compound, space group, case, theory, remark, result
Rb2MoOCl5, I4mm, "+2% biaxial strain in the (110) plane, other dimensions held", r²SCAN, doubtful, hole effective mass (harmonic mean over directions) 2.461 m0
tetragonal Ge3 O8 Si1, "P-421m, no. 113", (101)-oriented surface, r²SCAN, -, surface formation energy 1.3 J m-2
alpha-quartz SiO2, "P3221, no. 154", C_{O}-Mg_{Si}, PBE0, C_O–Mg_Si(+2) has rearranged away from the named sites; C_O–Mg_Si(+2) may not be converged; C_O–Mg_Si(+1) may not be converged, E(+/2+) - E_VBM 3.55 eV
triclinic Cu16 Gd7 O32 Ta1, "P1, no. 1", -, r2SCAN+U, -, volume 11 Å3/atom
CoNi, P-6m2, -, r²SCAN, -, wavelength of the dip in reflectivity 660 nm; minimum reflectance of the dip 65 %
monoclinic Ag2 Se3 Te1 Y2, "Cm, no. 8", electrons as charge carriers, r2SCAN with spin–orbit coupling, -, 900 K Seebeck coefficient when doped to 1e+18 carriers per cubic centimeter -593 μV/K; 900 K Seebeck coefficient when doped to 1e+19 carriers per cubic centimeter -402 μV/K; 900 K Seebeck coefficient when doped to 1e+20 carriers per cubic centimeter -222 μV/K; 900 K Seebeck coefficient when doped to 1e+21 carriers per cubic centimeter -114 μV/K
orthorhombic Hf3 Ti1 Zr4, "Pmm2, no. 25", -, r²SCAN, -, saturation magnetization 0.024 T; P(E_F) -2 %
cubic B1 Co8, "Fm-3m, no. 225", (110)-oriented surface, r²SCAN, -, surface formation energy 2.5 J m-2